First-principles data

| compound | symmetry | functional | remark | result |
|---|---|---|---|---|
| AlAs | Pa-3 | GFN1-xTB (tight binding) | - | unit-cell volume 310.2 Å³; number of atoms in the cell 16 |
| hexagonal Co₆FeV | P6̄m2 | rVV10 | doubtful | unit-cell volume 89.20 Å³; number of atoms in the cell 8; volume per atom 11.15 Å³ |
| FePtRhGe | F-43m | GGA-PBEsol | - | unit-cell volume (16 atoms) 220.1 Å³; volume per atom 13.75 Å³ |
| trigonal ordered W₀.₅Mo₀.₅TeSe | P3m1 | r²SCAN+rVV10 | - | unit-cell volume (6 atoms) 138.5 Å³ |
| tetragonal Pd₂FeMn₃ | P4/mmm | GGA-PBEsol | - | unit-cell volume (Z = 1) 78.02 Å³; volume per atom 13.00 Å³ |
| orthorhombic In₂ZnGeN₄ | Pmn2₁ | r²SCAN | - | unit-cell volume (Z = 2) 214.2 Å³ |
| In2Ti2Mo2N3 | R-3m | r²SCAN | - | unit-cell volume (hexagonal axes) 358.6 Å³; number of atoms in the cell 27 |
| CdTe | - | GGA-PBEsol | - | unit-cell volume (8 atoms) 274.7 Å³; volume per atom 34.33 Å³ |